Computed values

rubidium niobate (space group P4mm, tetragonal); r2SCAN; maximum thickness-extensional electromechanical coupling k_t² 15.8 %; largest d33 over all crystal orientations 33.5 pC/N; maximum longitudinal piezoelectric stress coefficient 1.18 C m⁻²; max. clamped-film piezoelectric constant e31,f 1.08 C m⁻²; maximum longitudinal piezoelectric voltage coefficient 436.7 mV m/N; maximum energy harvesting figure of merit e31,f²/ε 12.2 GPa